formula  space group  method  result
tetragonal CuPd$_{2}$Hf  P4/mmm, #123  DFT (r2SCAN)  Hf 5d contribution to N(E$_{F}$) in states per eV per Hf atom 0.43; Pd 4d contribution to N(E$_{F}$) in states per eV per Pd atom 0.10; Cu 3d contribution to N(E$_{F}$) in states per eV per Cu atom 0.040
trigonal Pt$_{2}$PaAcGe$_{2}$  P$\bar{3}$m1, #164  DFT (r2SCAN)  Ge 4p contribution to N(E$_{F}$) in states per eV per Ge atom 0.047
monoclinic SnMnSe$_{3}$  P2$_{1}$/m, #11  r2SCAN+rVV10  Mn 3d contribution to N(E$_{F}$) in states per eV per Mn atom 0.31; Sn 5s contribution to N(E$_{F}$) in states per eV per Sn atom 0.16; Sn 5p contribution to N(E$_{F}$) in states per eV per Sn atom 0.077; Se 4p contribution to N(E$_{F}$) in states per eV per Se atom 0.37
MgZrCuAu  F-43m  DFT (r2SCAN)  Zr 4d contribution to N(E$_{F}$) in states per eV per Zr atom 0.96; Cu 3d contribution to N(E$_{F}$) in states per eV per Cu atom 0.13; Au 5d contribution to N(E$_{F}$) in states per eV per Au atom 0.073
TiPt3Zn2  P4/mmm  DFT (r2SCAN)  Ti 3d contribution to N(E$_{F}$) in states per eV per Ti atom 0.94; Pt 5d contribution to N(E$_{F}$) in states per eV per Pt atom 0.23; Zn 3d contribution to N(E$_{F}$) in states per eV per Zn atom 0.007
monoclinic NiFe$_{2}$  C2/m, #12  DFT (r2SCAN)  Fe 3d contribution to N(E$_{F}$) in states per eV per Fe atom 0.43; Ni 3d contribution to N(E$_{F}$) in states per eV per Ni atom 0.59
Sc5Zr5Ga6  Amm2  DFT (r2SCAN)  Sc 3d contribution to N(E$_{F}$) in states per eV per Sc atom 0.85; Zr 4d contribution to N(E$_{F}$) in states per eV per Zr atom 1.05; Ga 4s contribution to N(E$_{F}$) in states per eV per Ga atom 0.008; Ga 4p contribution to N(E$_{F}$) in states per eV per Ga atom 0.26
TiIr3Al2  P4/mmm  DFT (r2SCAN)  Ti 3d contribution to N(E$_{F}$) in states per eV per Ti atom 0.77; Ir 5d contribution to N(E$_{F}$) in states per eV per Ir atom 0.25; Al 3p contribution to N(E$_{F}$) in states per eV per Al atom 0.085
TiTaPdCu  P4mm  DFT (r2SCAN)  Ti 3d contribution to N(E$_{F}$) in states per eV per Ti atom 0.53; Ta 5d contribution to N(E$_{F}$) in states per eV per Ta atom 0.71; Pd 4d contribution to N(E$_{F}$) in states per eV per Pd atom 0.15; Cu 3d contribution to N(E$_{F}$) in states per eV per Cu atom 0.085
ScCoIr2Ga4  R-3m  DFT (r2SCAN)  Sc 3d contribution to N(E$_{F}$) in states per eV per Sc atom 0.94; Co 3d contribution to N(E$_{F}$) in states per eV per Co atom 0.47; Ir 5d contribution to N(E$_{F}$) in states per eV per Ir atom 0.54; Ga 4s contribution to N(E$_{F}$) in states per eV per Ga atom 0.045; Ga 4p contribution to N(E$_{F}$) in states per eV per Ga atom 0.25
orthorhombic Sn$_{2}$PdRh$_{3}$  Pmc2$_{1}$, #26  DFT (r2SCAN)  Rh 4d contribution to N(E$_{F}$) in states per eV per Rh atom 0.70; Pd 4d contribution to N(E$_{F}$) in states per eV per Pd atom 0.28; Sn 5s contribution to N(E$_{F}$) in states per eV per Sn atom 0.043; Sn 5p contribution to N(E$_{F}$) in states per eV per Sn atom 0.17
hexagonal Co$_{3}$Zr$_{2}$Si  P6$_{3}$/mmc, #194  DFT (r2SCAN)  Zr 4d contribution to N(E$_{F}$) in states per eV per Zr atom 0.58; Co 3d contribution to N(E$_{F}$) in states per eV per Co atom 0.81; Si 3p contribution to N(E$_{F}$) in states per eV per Si atom 0.36